Calculated properties

compound	space group	functional	electronic density of states at the Fermi level N(EF) [per eV per atom]
AgK2	P6/mmm	r2SCAN meta-GGA	0.39
Al5Mg	Amm2	r2SCAN meta-GGA	0.37